Simulation summary

* Y3Fe2Al3O12 (Ia-3d): HSE06 calculated Eg 4.22 eV